Simulation summary

r2SCAN run on Y2Au2Sn [P4/mbm, tetragonal], 119Sn Mössbauer resonance finished: isomer shift against CaSnO3 or SnO2 (Sn) = 1.97 mm/s, quadrupole splitting (Sn) = -0.25 mm/s, field gradient Vzz (Sn) = 3.07 ×10²¹ V/m², field gradient's asymmetry (Sn) = 0.00
r2SCAN+rVV10 run on Rb2SnSbH [P21/m, monoclinic], at 300 K finished: frequency below which heat is carried (50%) = 29 cm-1, frequency below which heat is carried (90%) = 64 cm-1
r2SCAN run on TiNb5Sb2 [P-4m2, tetragonal] finished: quadrupole coupling size (Sb) = 14.7 MHz, highest NQR line (Sb) = 4.38 MHz
r2SCAN run on Ti2W3N5 [Amm2, orthorhombic], neutral vacant nitrogen site, N-rich finished: formation energy = 1.6 eV
r2SCAN+U run on ZnVP2O7 [P-1, triclinic] finished: field gradient Vzz (Zn) = -7.83 ×10²¹ V/m², field gradient's asymmetry (Zn) = 0.15, quadrupole coupling size (Zn) = 23.1 MHz, highest NQR line (Zn) = 6.90 MHz, field gradient Vzz (V) = 4.23 ×10²¹ V/m², field gradient's asymmetry (V) = 0.74
HSE06 run on CaMg2As2 [P-3m1, trigonal], oxygen replacing arsenic finished: transition level above valence band (+1/0) = 1.45 eV, transition level below conduction band (+1/0) = 0.46 eV, transition level above valence band (0/-1) = 1.85 eV, transition level below conduction band (0/-1) = 0.05 eV
r2SCAN run on Ru2HfSi [Fm-3m], self-trapped hole (remark: no self-trapped carrier was found) finished: trapping energy = 0.00 eV
r2SCAN+rVV10 shifted to the HSE06 gap run on C5H3AgO3 [P21/c, monoclinic] finished: onset of direct absorption at 1 per μm = 4.23 eV, theoretical onset above band gap = 0.30 eV, onset of direct absorption at 10 per μm = 4.78 eV, direct absorption at 589 nm = 0.00 per μm, efficiency of an ideal solar cell 0.5 μm thick by direct absorption = 0.0 %
rev-vdW-DF2 run on orthorhombic SiSe2 [Ibam, orthorhombic], -1.5% biaxial strain in the (001) plane finished: theoretical band gap = 1.3 eV [measured: unstrained SiSe2 (phase not stated): band gap = 2.4 eV]
r2SCAN run on La5Zn2Ge [I4/mcm, tetragonal] finished: plasma frequency = 1.95 eV, rms Fermi velocity = 2.12 ×10⁵ m/s, resistivity times mean free path = 30.8 ×10⁻¹⁶ Ω m², lowest plasma frequency = 1.45 eV, highest plasma frequency = 2.16 eV, resistivity times mean free path along best axis = 25.8 ×10⁻¹⁶ Ω m²
DD-r2SCANH with spin-orbit coupling run on β-ZnMoO4 finished: excess of the least direct gap over the band gap by DD-r2SCANH = 0.02 eV
vdW-DF2 run on HfSbO4 [C2/m, monoclinic] finished: density of states within about 0.2 eV of the Fermi level = 0.423 states/eV per atom